Simulation summary

Ba2YScO5 (#36) by DFT (r2SCAN) -> second-order elastic constant C44 52.2 GPa, second-order elastic constant C55 29.8 GPa, second-order elastic constant C66 58.0 GPa